Calculated properties

Compound	Space group	Functional	400–700 nm absorption cross section per volume of a sphere in water in the small-particle limit [μm²/μm³]	700–1350 nm absorption cross section per volume of a sphere in water in the small-particle limit [μm²/μm³]
Y3Zr3TaN8	R-3m	DFT-r2SCAN	4.8	28
cubic Laves phase Co2Y	No. 227	DFT-r2SCAN	14	3.9
orthorhombic AlTa3C	No. 63	DFT-r2SCAN	13	4.7
tetragonal CuMnLaSi2	No. 119	DFT-r2SCAN	14	5.3
Ca2PdIn6	P-3m1	DFT-r2SCAN	18	3.2
tetragonal Pt3RhMg2Si4	No. 115	DFT-r2SCAN	18	5.9
orthorhombic In5Pd6Mg	No. 65	DFT-r2SCAN	33	1.8
Sr3Ir4Ga4	I-43m	DFT-r2SCAN	26	7.3
orthorhombic Zn3PtSc2	No. 69	DFT-r2SCAN	22	5.5
Mg5Pd6Si	Cmmm	DFT-r2SCAN	34	2.9
tetragonal Hg2BaNa6	No. 123	DFT-r2SCAN	102	2.8
SrLa2Co	R-3m	DFT-r2SCAN	21	6.2
rhombohedral IrCo3Sc2	No. 166	DFT-r2SCAN	13	3.9
rhombohedral Ga2Au4Cu	No. 166	DFT-r2SCAN	23	1.3
tetragonal Ir2Y5Sb	No. 140	DFT-r2SCAN	16	6.9
tetragonal SnGaAu2Sr	No. 119	DFT-r2SCAN	26	4.2
orthorhombic PtPr	No. 63	DFT-r2SCAN	14	9.7
La2NiCuCd4	Amm2	DFT-r2SCAN	16	5.2
orthorhombic AuCu3Ba4	No. 25	DFT-r2SCAN	32	7.6
Zr3CS3	P21/m	DFT-r2SCAN	16	7.8
orthorhombic Au5Pd6Hf	No. 65	DFT-r2SCAN	14	5.2
rhombohedral BiAlAu6Ba2	No. 166	DFT-r2SCAN	21	5.5
cubic RuCoZrSc	No. 216	DFT-r2SCAN	11	5.1
TiRhPtIn	I-4m2	DFT-r2SCAN	8.6	4.0
orthorhombic PtTiSi	No. 62	DFT-r2SCAN	14	3.5
TbCoSi2	Cmcm	DFT-r2SCAN	16	8.0
tetragonal In7Pt2Ca	No. 139	DFT-r2SCAN	15	3.5
NiPdS4	C2/c	r²SCAN+rVV10	11	5.2
cubic AlCoFeNb	No. 216	DFT-r2SCAN	8.1	4.0
orthorhombic ScY3	No. 44	DFT-r2SCAN	18	5.9
tetragonal Zn7Ir2Ba3	No. 139	DFT-r2SCAN	17	12
orthorhombic AuCa2Sr3	No. 71	DFT-r2SCAN	77	6.6